Calculated properties

Task: estimate the r²SCAN result for NiSb3 co-doped with Pt (3 of 8 Ni sites) and Pb (12 of 24 Sb sites) (remark: it fails the test of stability).
Answer: volume change on forming from the elements -0.92 %, heat of formation -0.1316 eV/atom and energy above competing phases 0.0996 eV/atom

Task: estimate the r²SCAN result for Ag3Sn co-doped with Ni (1 of 18 Ag sites) and Zn (1 of 6 Sn sites).
Answer: volume change on forming from the elements -4.97 %, heat of formation 0.00723 eV/atom and energy above competing phases 0.044 eV/atom

Task: estimate the r²SCAN result for Au9In4 in which copper replaces 14 of 36 gold atoms (remark: it fails the test of stability).
Answer: volume change on forming from the elements -6.93 %, heat of formation -0.1395 eV/atom and energy above competing phases 0.0343 eV/atom

Q: What does r²SCAN give for Pt3In2 co-doped with Cu (5 of 12 Pt sites) and Pb (2 of 8 In sites) (remark: it fails the test of stability)?
A: The volume change on forming from the elements is -3.39 %, the heat of formation is -0.316 eV/atom and the energy above competing phases is 0.081 eV/atom.

Task: estimate the r²SCAN result for Au3In2 with Bi on 3 of 8 In sites (remark: it fails the test of stability).
Answer: volume change on forming from the elements 1.12 %, heat of formation -0.114 eV/atom and energy above competing phases 0.028 eV/atom

Task: estimate the r²SCAN result for NiSn co-doped with Cu (4 of 10 Ni sites) and In (5 of 10 Sn sites) (remark: it fails the test of stability).
Answer: volume change on forming from the elements -6.58 %, heat of formation -0.1193 eV/atom and energy above competing phases 0.0611 eV/atom

Task: estimate the r²SCAN result for Ni3Sn4 with Fe on 3 of 9 Ni sites and In on 5 of 12 Sn sites.
Answer: volume change on forming from the elements -9.49 %, heat of formation -0.120 eV/atom and energy above competing phases 0.047 eV/atom

Task: estimate the r²SCAN result for Pd2Al3 with Zn on 2 of 12 Al sites.
Answer: volume change on forming from the elements 3.32 %, heat of formation -0.7444 eV/atom and energy above competing phases 0.0340 eV/atom